When monoclinic IrMgO4 [P2_1/c] is calculated with r²SCAN, the magnitude of the Ir spin magnetic moment with spin-orbit coupling is 0.66 Bohr magnetons.
When tetragonal Al5Cu [P4/mmm] is calculated with LDA, the theoretical band gap Eg is 0.00 eV.
We ran r²SCAN on a small hole polaron in monoclinic Na2Ge3P3 [C2/m] (remark: no self-trapped carrier was found) and found that its trapping energy E_trap is 0.00 eV.
When tetragonal Zn8SeTe7 [P-42m] is calculated with PBEsol, the Debye temperature from elastic constants is 229.4 K.
We ran r²SCAN on Nd4Si2O7S3 [I41/amd] and found that its Nd 5d electron count per atom (filled states) is 1.4, its barycentre of the filled part of the Nd 5d band referenced to the valence band edge Ev is -3.57 eV, its Si 3p electron count per atom (filled states) is 0.9, its barycentre of the filled part of the Si 3p band referenced to the valence band edge Ev is -5.92 eV, its O 2p electron count per atom (filled states) is 5.0 and its barycentre of the filled part of the O 2p band referenced to the valence band edge Ev is -4.30 eV.
We ran the study of adsorption in HSE06+D4 (starting from r2SCAN+rVV10's structures) on the monoclinic GaBeCuSe3 (010) surface [Cc] (slab: large) and found that its ΔE_ads(CO) at the HSE06-D4 level is -0.72 eV.
We ran r²SCAN on trigonal Au4Ba3Sr [P3m1] and found that its B0 is 21 GPa.
When rhombohedral Au2Mn2O5 [R-3m] is calculated with r2SCAN+U (remark: the magnetic order is undecided), the maximum on-site magnetic moment is 2.75 Bohr magnetons, the μ_0M_s is 0.53 T, the absolute spin polarisation at the Fermi level is 66 % and the FM stabilisation energy against the most favourable competing order is 1 meV per magnetic atom.
When IrAgZn6 [Pmm2] is calculated with r²SCAN, the D(EF) with spin-orbit interaction is 0.28 per eV per atom.
We ran HISS on CaZrN2 [R-3m] and found that its average volume per atom is 13.1 A^3/atom.
We ran r²SCAN on rhombohedral Re3W6Ti [R-3m] and found that its average interband ε2 from 800 to 2500 nm is 79.6, its spectrally averaged (700–1350 nm) volume-normalised absorption of a small nanosphere in water is 4.0 μm² per μm³ and its spectrally averaged (400–700 nm) volume-normalised absorption of a small nanosphere in water is 10.3 μm² per μm³.
When monoclinic In5Ni2Ti4 [P2/m] is calculated with r²SCAN, the Ti 3d electron count per atom (filled states) is 2.9, the Ti 3d-band center vs. EF (occupied states) is -1.79 eV, the Ni 3d electron count per atom (filled states) is 8.8, the Ni 3d-band center vs. EF (occupied states) is -2.60 eV, the In 5s electron count per atom (filled states) is 1.1 and the In 5s-band center vs. EF (occupied states) is -6.10 eV.